Calculated properties

hexagonal SrLaPt$_{2}$P$_{2}$ [P6$_{3}$/mmc] / DFT (r2SCAN) / states at Fermi level with spin-orbit coupling: 0.22 per eV per atom
tetragonal BaPtSn$_{2}$Ge [I4mm] / DFT (r2SCAN) / states at Fermi level with spin-orbit coupling: 0.28 per eV per atom
monoclinic K$_{3}$U$_{2}$ZrS$_{6}$ [C2/m] / r2SCAN+rVV10 / states at Fermi level with spin-orbit coupling: 0.39 per eV per atom
trigonal W$_{2}$Mo$_{6}$Cr [P$\bar{3}$m1] / DFT (r2SCAN) / states at Fermi level with spin-orbit coupling: 0.51 per eV per atom